DFT results

At the PET-OMat-S (machine-learned potential) level, Pt2LaSbAs (P4/nmm) shows a volume of the unit cell (10 atoms) of 217.3 Å³.
At the r²SCAN+U level, MoCu6O8 (R-3) shows a conventional cell volume (hexagonal axes, 45 atoms) of 484.2 Å³ and a volume per atom of 10.76 Å³.
According to r²SCAN+rVV10, Heusler GaNbNi2 (Fm-3m) has a volume of the conventional unit cell (Z = 4) of 207.0 Å³.
According to HSE12, Au2V3 (I4/mmm) has a cell volume of 145.9 Å³ and a number of formula units Z of 2.
At the HSE12s level, InGa5ScSb7 (R3m) shows a volume of the unit cell (hexagonal axes) of 1291 Å³, a number of formula units Z of 3 and a volume per atom of 30.74 Å³.
At the hybrid DFT (HSE06) level, V3CaO5 (Cmcm) shows a volume of the unit cell of 373.7 Å³ and a number of atoms in the cell of 36.
At the hybrid DFT (HSE06) level, InTaO4 (I41md) shows a cell volume V (Z = 4) of 295.0 Å³.
At the r²SCAN+rVV10 level, CuBaAsSe3 (P-3) shows a volume of the unit cell of 337.2 Å³ and a number of atoms in the cell of 12.
According to SevenNet-0 (machine-learned potential), 3R-CuScO2 has a cell volume V (hexagonal axes, Z = 3) of 156.6 Å³.
At the r²SCAN+U level, V2MnHgO6 (I4/mmm) shows a unit cell volume (Z = 4) of 1022 Å³.
According to DFT (PBE), ordered Mo0.5W0.5N (P-6) has a volume of the unit cell (12 atoms) of 132.3 Å³.
According to r²SCAN+rVV10, 1T-NbTe2 (P-3m1) has a unit-cell volume of 81.39 Å³ and a number of formula units Z of 1.
According to DFT (r2SCAN), Dy4AsS3 (Pm-3m) has a cell volume of 174.1 Å³, a number of atoms in the cell of 8 and a volume per atom of 21.76 Å³.
At the DFT (r2SCAN) level, In2PtTh (Cmcm) shows a volume of the unit cell (Z = 4) of 368.6 Å³.
At the HISS level, Ni4CaSb2 (R-3m) shows a unit cell volume (hexagonal axes, Z = 3) of 353.9 Å³.
According to hybrid DFT (HSE06), Ba (Im-3m) has a unit cell volume (2 atoms) of 133.6 Å³.
At the PET-OMAD-S (machine-learned potential) level, zincblende BP (F-43m) shows a volume of the unit cell of 92.28 Å³ and a number of atoms in the cell of 8.
At the r²SCAN+rVV10 level, AlCd3B8 (P6/mmm) shows a conventional cell volume of 125.3 Å³ and a number of atoms in the cell of 12.
At the DFT (r2SCAN) level, Sc4NaS5 (Immm) shows a cell volume of 365.2 Å³ and a number of formula units Z of 2.
According to optB86b-vdW, CaAg2C2O6 (R-3) has a volume of the conventional unit cell (hexagonal axes, Z = 3) of 412.8 Å³.
According to DFT (r2SCAN), Sc5Ge2Se2 (Cmce) has a unit cell volume (Z = 4) of 712.1 Å³ and a volume per atom of 19.78 Å³.
At the DFT (r2SCAN) level, Sn3O4 (Pbam) shows a unit cell volume of 229.4 Å³ and a number of formula units Z of 2.
According to HSEsol, In26AgAs26I (F-43m) has a unit cell volume of 6037 Å³, a number of atoms in the cell of 216 and a volume per atom of 27.95 Å³.
At the DFT (r2SCAN) level, CsNaI2 (P4/nmm) shows a cell volume of 384.7 Å³ and a number of formula units Z of 2.
At the r²SCANh level, La4O4Se3 (Amm2) shows a conventional cell volume of 464.9 Å³ and a number of atoms in the cell of 22.
At the SevenNet-l3i5 (machine-learned potential) level, TiLaO3 (P3m1) shows a volume of the unit cell (Z = 1) of 69.55 Å³.
According to PET-OMat-S (machine-learned potential), Hg4CdZnS2Se4 (Cm) has a cell volume (Z = 2) of 672.3 Å³.
At the DFT (r2SCAN) level, CrBaN2 (P4/nmm) shows a volume of the conventional unit cell of 120.2 Å³ and a number of formula units Z of 2.
At the GFN1-xTB (tight binding) level, In3AlP3Sb (R3m) shows a unit-cell volume (hexagonal axes) of 617.4 Å³ and a number of formula units Z of 3.
At the MACE-MPA-0 (machine-learned potential) level, ZnLaAsO (R-3m) shows a unit cell volume (hexagonal axes) of 469.3 Å³, a number of atoms in the cell of 24 and a volume per atom of 19.56 Å³.
At the r²SCAN+rVV10 level, CaCsAs (P4/nmm) shows a volume of the conventional unit cell of 217.6 Å³ and a number of atoms in the cell of 6.
At the DFT (PBEsol) level, In2AgNaS2Te2 (C2) shows a unit cell volume (16 atoms) of 463.8 Å³.